DFT results

SiS₂ (silicon disulfide) [Pna2₁, orthorhombic], at T = 600 K by DFT-r2SCAN → median phonon mean free path for heat conduction 21 nm, thermal-conductivity-weighted median phonon group velocity 2.8 km s⁻¹, median phonon scattering time for heat-carrying modes 6.6 ps
enargite-type copper thiophosphate, -1.5% (010) biaxial strain by r²SCAN+D3(BJ) → softest optical mode frequency at q = 0 (negative if unstable) 66.92 1/cm, relative permittivity ε_r (electronic contribution, averaged over directions) 8.708, directionally averaged long-wavelength refractive index 2.951
SnV₈ [I4/mmm, tetragonal] by DFT-r2SCAN → average Bader volume of V 13.3 Å3, average Bader volume of Sn 22.0 Å3
Mn₄SSe₃ [Amm2, orthorhombic] by PET-OMat-S (machine-learned potential) (remark: not the ground state) → softest optical mode frequency at q = 0 (negative if unstable) 56.91 1/cm
TiCoPtIn [F-43m] by DFT-r2SCAN → CIELAB lightness L* 77, CIELAB red-green coordinate a* 2, b* 1, CIELAB chroma C* 3
RhScLaSi₂ [I4̄m2, tetragonal], Rh_Sc× center, vs. pure elements, 25 atoms/cell by AM05 (remark: doubtful: it includes the strain energy of another functional's geometry) → E_f -0.36 eV
SnCuLaS₃ [P2₁/m, monoclinic], Mössbauer hyperfine parameters of 119Sn by DFT-r2SCAN → chemical isomer shift of tin relative to SnO₂ or CaSnO₃ 4.02 mm/s, QS(Sn) 0.24 mm/s, electric field gradient (EFG) V_zz at tin nuclei -2.84 ×10²¹ V/m², quadrupole asymmetry parameter for tin 0.25
rhombohedral lanthanum orthoferrite by DFT-HSE06 → high-frequency dielectric constant ε_∞ 5.26, refractive index (RI) 2.29, birefringence 0.067, below-bandgap Fresnel reflectance 0.154, optical polarizability 8.52 Å³ per formula unit
ZnTe [F-43m], +1.5% shear strain between [110] and [001] by WC → calculated minimum vertical band gap 1.167 eV [experiment: unstrained ZnTe (cubic, F-43m): band gap = 2.25 eV (300 K)]
Al₃InP₃As [Cm, monoclinic], (010) face, 4.0 Å thick layer by DFT-HSE06 → specific surface energy 0.68 J m⁻²
SnScCa [P4/nmm, tetragonal] by DFT-r2SCAN → average Bader volume of Ca 16.8 Å3, average Bader volume of Sc 15.4 Å3, average Bader volume of Sn 53.8 Å3
CdCl₂ (cadmium(II) chloride) [P3̄m1, trigonal] by r²SCAN+rVV10 → conduction-band effective mass 0.38 m₀
AcHI₂ [R3m, rhombohedral] by r²SCAN+rVV10 → conduction-band effective mass 0.61 m₀
C₁₀H₂₀O₂ [P2₁, monoclinic] by r²SCAN+rVV10 → effective hole mass parallel to a 2.0 m₀, effective mass of holes in the b direction 42 m₀
AgSr₃SbO₆ [R3̄c, rhombohedral] by DFT-r2SCAN → electron mass m* in the basal (ab) plane 0.42 m₀, c-axis electron effective mass 0.35 m₀
Mn₈MoW₃ [P3m1, trigonal] by DFT-r2SCAN → density of states at the Fermi energy including spin-orbit interaction 0.93 per eV per atom
Bi₂InLa [P4/mmm, tetragonal] by r²SCAN+rVV10 → shortest Bi–Bi distance 3.26 Å, d_NN(La–In) 3.31 Å
CrBaF₆ [C2/m, monoclinic] by r²SCAN+U → valence-band effective DOS at 300 K 2.3e+20 cm^-3, separation of the two highest valence bands in the VBM spin channel 0.09 eV, energy separation between the spin-up and spin-down valence-band maxima 1.25 eV
Ag₂Ba [P6/mmm, hexagonal] by PBEsol+D3(BJ) → reflectance at 589 nm 61.07 %, optical constant n at 589 nm 1.690, k (589 nm) 3.183, optical constant n at 193 nm 0.921, k (193 nm) 1.435
AlScN₂ [R3m, rhombohedral], +1% (0001) biaxial strain by DFT-PBEsol (remark: without LO-TO splitting) → top zone-centre optical mode 679 1/cm
Ho₂BaO₄ [Pnma, orthorhombic] by DFT-r2SCAN → atomic volume 15.3 A^3/atom
PaCrBa₂S₆ [P2₁/c, monoclinic] by DFT-r2SCAN → C44 28.6 GPa, C55 30.8 GPa, C66 35.2 GPa, C15 -1.0 GPa, C25 -1.0 GPa, C35 1.8 GPa
Ca5(PO4)3F [P63/m] by DFT-HSE06 → calculated E_g^dir 7.47 eV
vertical WSeS/PtSTe heterostructure of monolayers by r²SCAN+rVV10 with HSE06 band edges (remark: this method failed a lab check: barrier for holes) → valence band discontinuity ΔE_v (positive if higher in PtSTe) 0.847 eV